| formula | space group | functional | result |
|---|---|---|---|
| Pt₃CdO₆ | Cmmm | MACE-MPA-0 (machine-learned potential) | volume of the unit cell 243.8 Å³; number of formula units Z 2; volume per atom 12.19 Å³ |
| BaZrO3 | I4/mcm | MACE-MPA-0 (machine-learned potential) | unit cell volume 308.2 Å³; number of formula units Z 4; volume per atom 15.41 Å³ |
| ZrBe₅ | R32 | r²SCAN | volume of the unit cell (hexagonal axes) 210.7 Å³; number of formula units Z 3 |
| CaHg₃STe₃ | Amm2 | r²SCAN | conventional cell volume 563.7 Å³; number of atoms in the cell 16 |
| CaAu₄Sb₂ | R3̄m | optB88-vdW | volume of the unit cell (hexagonal axes) 490.0 Å³; number of atoms in the cell 21 |
| CoGaGe | Pnma | PET-OMat-S (machine-learned potential) | volume of the unit cell 178.9 Å³; number of atoms in the cell 12; volume per atom 14.91 Å³ |
| cubic spinel CuCr₂O₄ | - | GGA-PBEsol | unit cell volume (56 atoms) 560.2 Å³ |
| rock-salt CsF | - | PET-MAD-S 1.6+D3(BJ) (machine-learned potential) | conventional cell volume 214.4 Å³; number of formula units Z 4; volume per atom 26.79 Å³ |
| Hf₃SiO₈ | Cmmm | BLYP | cell volume V 284.6 Å³; number of atoms in the cell 24 |
| Ti3W2O12 | Pbcn | r²SCANh | cell volume V (68 atoms) 1109 Å³; volume per atom 16.31 Å³ |
| Pd8Pt11Zn5 | P4/mmm | r²SCAN | unit cell volume (24 atoms) 353.8 Å³ |
| MgCdZn4O6 | R3 | SevenNet-0 (machine-learned potential) | cell volume (hexagonal axes, 36 atoms) 470.4 Å³ |